Calculated properties

With r2SCAN+rVV10, we obtain for rock-salt TiN a unit cell volume of 75.79 Å³ and a number of atoms in the cell of 8.
Calculations on CdCaTl2Cl6 in P4mm with r2SCAN+rVV10 yield a cell volume (10 atoms) of 287.8 Å³ and a volume per atom of 28.78 Å³.
With HSE06, we obtain for ordered CaGeAs1.5P0.5 in C2 a unit cell volume (16 atoms) of 401.3 Å³.
With HSE06, we obtain for CsLuC2O6 in P-4m2 a unit-cell volume of 179.6 Å³ and a number of formula units Z of 1.
With r2SCAN+rVV10, we obtain for BeRb4Br6 in Cm a unit cell volume of 783.9 Å³ and a number of atoms in the cell of 22.
With r2SCAN, we obtain for IrLa2Ge2 in C2/m a volume of the conventional unit cell of 477.6 Å³, a number of atoms in the cell of 20 and a volume per atom of 23.88 Å³.
With r2SCAN+rVV10, we obtain for Y2LaTe3 in Immm a conventional cell volume (12 atoms) of 366.4 Å³ and a volume per atom of 30.53 Å³.
Calculations on KCaIrH6 in F-43m with r2SCAN yield a cell volume V (Z = 4) of 425.2 Å³.